Cr9Te (No. 129) by r2SCAN+rVV10 → volume of the conventional unit cell 314.2 Å³, number of atoms in the cell 20